DFT results

According to GGA-PBEsol, orthorhombic Y₂S₂Se in Immm has a volume of the conventional unit cell of 266.9 Å³ and a number of atoms in the cell of 10. At the r²SCAN level, tetragonal intermetallic Ni₄AuSn₃ in P4/mmm shows a conventional cell volume (Z = 1) of 119.7 Å³ and a volume per atom of 14.96 Å³. According to optB88-vdW, monoclinic silver selenide (AgSe) in C2/m (remark: doubtful: it relaxed to a cell whose proportions differ from the given one's by over 8%) has a unit cell volume (8 atoms) of 171.4 Å³ and a volume per atom of 21.42 Å³. According to r2SCAN+U, rhombohedral CaCu₃Mn₃RuO₁₂ in R3̄ has a cell volume V (hexagonal axes, Z = 3) of 583.8 Å³. At the AM05 level, ilmenite-type NaNbO3 in R-3 shows a cell volume V (hexagonal axes, 30 atoms) of 391.7 Å³. At the SevenNet-l3i5 (machine-learned potential) level, NiAs-type SnCu shows a volume of the unit cell (Z = 2) of 77.19 Å³. According to r²SCAN, Na2SiTeO6 in R3 has a unit cell volume (hexagonal axes) of 341.1 Å³ and a number of formula units Z of 3. At the GGA-PBE level, trigonal InNb₂AsS₄ in P3̄m1 shows a unit cell volume of 162.7 Å³ and a number of atoms in the cell of 8.